{"compound": "Pd5Al6", "space_group": "P-3m1", "method": "r²SCAN", "electrical resistivity due to phonon scattering at 300 K in the direction of highest conductivity, calculated with r²SCAN [micro-ohm cm]": 10.55, "ρ_max/ρ_min over crystal directions in r2SCAN": 1.56, "ρ_ph(77 K) from Ziman's formula with r2SCAN [micro-ohm cm]": 2.06, "relative temperature coefficient of the electron-phonon resistivity, d(ln ρ)/dT, at 300 K [% per K]": 0.362, "r2SCAN Drude scattering time τ at 300 K [fs]": 10.9, "unscreened plasma frequency ω_p from the r²SCAN functional [eV]": 6.12}